Computed values

Within PET-MAD-S 1.6 (machine-learned potential), ScWO4 (space group I41/a) is found to have an elastic constant C11 of 251.2 GPa, an elastic constant C12 of 164.7 GPa, an elastic constant C13 of 88.09 GPa, an elastic constant C33 of 240.9 GPa and an elastic constant C44 of 16.59 GPa.
Within DFT-PBEsol, ordered Hg0.25Zn0.75S0.75Te0.25 (space group R3m) ((0001) in-plane biaxial strain of -0.8%) is found to have an energy relative to the unstrained cell of 1.127 meV/atom and a mean in-plane stress, positive in tension of -0.917 GPa.
a-NbLaOx (Nb:La = 62:38) was studied in r²SCAN+rVV10 (remark: a learned potential made the glass; this method failed its lab check; its conductivities tend to be low), where its Allen-Feldman thermal conductivity (600 K) equals 0.817 W/(m K).
Within r²SCAN+rVV10, silver substituting for copper in YCuSnS3 (space group Ama2) (substitution level 1/6) (remark: doubtful: it includes the strain energy of another functional's geometry) is found to have a substitution energy of 0.51 eV.
Within DFT-HSE06, K3Cr4O12(PO4) (space group Cc) is found to have a theoretical band gap of 4.37 eV.
Na3AlF6 (space group Immm) was studied in DFT-r2SCAN, where its theoretical band gap equals 7.03 eV.
AgCu2SbS4 (space group I-42m) was studied in DFT-r2SCAN, where its free path beyond which half of the heat is carried at 300 K by the Boltzmann equation in r2SCAN equals 22.5 nm and its share of the heat-carrying phonons' scattering that is by four-phonon collisions at 300 K by the Boltzmann equation in r2SCAN equals 30.7 %.
Within MGGAC, the (1 0 0) surface plane of CdZn2STe2 (space group Imm2) (thickness t = 12.6 Å) is found to have a surface ionization energy of 5.90 eV.
Zr2Al (space group I4/mmm) (on the lattice of Ti2Al) was studied in DFT-HSE06, where its theoretical band gap equals 0.00 eV. Experiment gives unstrained Zr2Al (phase not stated) a band gap of 0 eV (metallic, no gap).
CsLiSrBr4 (space group P21/m) was studied in r²SCAN+rVV10, where its energy above hull equals 25 meV/atom, its cohesive energy equals 3.58 eV/atom and its density equals 3.92 g/cm³.
Within HSE06 + spin-orbit coupling, holes in Pb2Ti3O8 (space group C2/m) is found to have a Seebeck coefficient at 300 K (doping 1e+18 per cm³) of 456 μV/K, a Seebeck coefficient at 300 K (doping 1e+19 per cm³) of 262 μV/K, a Seebeck coefficient at 300 K (doping 1e+20 per cm³) of 99 μV/K and a Seebeck coefficient at 300 K (doping 1e+21 per cm³) of 25 μV/K.
Within DFT-r2SCAN, SrZnOS (space group P6_3mc) is found to have a distance to the next valence band of 0.00 eV.
Within r²SCAN+rVV10, PbSn2Se3 (space group P-3m1) is found to have a mean Bader charge (Pb) of 0.90 e, a mean Bader charge (Sn) of 0.93 e and a mean Bader charge (Se) of -0.92 e.
La3EuO4Cl4 (space group Pmm2) was studied in r²SCAN shifted to the HSE06 gap, where its refractive index at long wavelengths equals 1.93, its electronic permittivity equals 3.74, its refractive index at 589 nm equals 1.99, its birefringence at long wavelengths equals 0.074, its birefringence at 589 nm equals 0.118 and its onset of direct absorption at 1 per μm equals 2.75 eV.
Within DFT-r2SCAN, the (1 0 2) surface plane of Nb8O (space group Fmmm) is found to have a surface energy of 2.34 J/m2.
Within DFT-r2SCAN, BaPt4Ga2 (space group P4_2/mnm) is found to have a colour CIELAB (L*) of 79, a colour CIELAB (a*) of 3, a colour CIELAB (b*) of 1 and a colour CIELAB (C*) of 3.
Rb2PdTeS (space group Imm2) was studied in rev-vdW-DF2, where its volume equals 30.5 Å³/atom.
Within r²SCAN+rVV10, Ta5B6 (010) on a KPrTe2 (10-14) substrate is found to have a shortest distance across of 2.43 Å.
Within HSE06 + spin-orbit coupling, valence-band holes in tetragonal Rb2TeBr6 is found to have a Seebeck coefficient at 900 K (doping 1e+18 per cm³) of 748 μV/K, a Seebeck coefficient at 900 K (doping 1e+19 per cm³) of 550 μV/K, a Seebeck coefficient at 900 K (doping 1e+20 per cm³) of 351 μV/K and a Seebeck coefficient at 900 K (doping 1e+21 per cm³) of 145 μV/K.
ZnMn4O8 (space group R-3m) was studied in r²SCAN+U, where its electron mass (in the ab plane) equals 2.4 m_e.
MoAlO2 (space group R-3m) was studied in DFT-PBEsol, where its volume equals 10.9 Å³/atom.
Sc5RhAg4 (space group P4/mmm) was studied in DFT-PBEsol, where its volume equals 18.7 Å³/atom.
Within mTASK, Ag3P11 (space group Cm) ((001) in-plane biaxial strain of -4.5%, no out-of-plane cell relaxation) is found to have a mean electron mass of 0.44 m_e.
Mobile electrons in laurionite-type Ba(OH)I was studied in HSE06 + spin-orbit coupling, where its Seebeck coefficient at 300 K (doping 1e+18 per cm³) equals -372 μV/K, its Seebeck coefficient at 300 K (doping 1e+19 per cm³) equals -194 μV/K, its Seebeck coefficient at 300 K (doping 1e+20 per cm³) equals -99 μV/K and its Seebeck coefficient at 300 K (doping 1e+21 per cm³) equals -27 μV/K.
Within r²SCAN with HSE06 band edges, Cu3Hf on amorphous SiO2 (remark: a learned potential made the glass; doubtful) is found to have a hole barrier of 5.30 eV.
Within DFT-r2SCAN, ZrCo2Ge2 (space group I4/mmm) is found to have a net moment of 0.00 μB/atom.
Np2SnF11 (space group Ibam) was studied in r²SCAN+U, where its mean Bader basin volume (Np) equals 17.7 Å³, its mean Bader basin volume (Sn) equals 9.0 Å³ and its mean Bader basin volume (F) equals 14.8 Å³.
Within DFT-r2SCAN, Er2RuIr (space group P4/mmm) is found to have a density of 13.79 g/cm³, an energy above competing phases of 23 meV/atom and a states at Fermi level of 0.42 per eV per atom.
R-3c Al2O3(01-12) on Fm-3m RbBr(110) was studied in r²SCAN+rVV10, where its work of separation equals 0.462 J/m², its shortest distance across equals 2.61 Å and its interface dipole equals 1.10 eV.
Within DFT-HSE06, La3SiN4F (space group Pnma) is found to have an electronic permittivity of 5.96, a refractive index of 2.44, a birefringence of 0.085, a reflectance below the gap of 0.176 and an electronic polarisability of 19.7 Å³ per formula unit.
Nitrogen substituting for oxygen in Sr6TiO8 (space group Fm-3m) (24e position (0.2, 0, 0), grown under conditions most conducive to this defect) was studied in r²SCAN with HSE06 band edges (remark: further charges may be stable), where its formation energy with Fermi level at valence band top (charge +3) equals -2.87 eV, its formation energy with Fermi level at valence band top (charge +2) equals -1.16 eV, its formation energy with Fermi level at valence band top (charge 0) equals 2.01 eV and its formation energy with Fermi level at valence band top (charge -1) equals 3.92 eV.
Within r²SCAN shifted to the HSE06 gap, CeCd(PO4)2 (space group I-4m2) is found to have a refractive index at long wavelengths of 1.95, an electronic permittivity of 3.80, a refractive index at 589 nm of 2.06, a birefringence at long wavelengths of 0.134, a birefringence at 589 nm of 0.161 and a Abbe number of 8.7.